Calculated properties

Calculations on melt-quenched amorphous Ge19Te81 with HSE06 (remark: a learned potential made the glass) yield a computed gap without tail states of 1.266 eV.